DFT results

## L12 La3In (Pm-3m)
r2SCAN results
density ρ: 6.73 g/cm³
energy above the lowest-energy combination of other phases: 6 meV per atom
cohesive energy: 3.93 eV atom⁻¹
DOS at the Fermi level: 1.18 per eV per atom

## BSF (R3m)
rev-vdW-DF2 results
density ρ: 2.48 g/cm³
energy above the lowest-energy combination of other phases: -14 meV per atom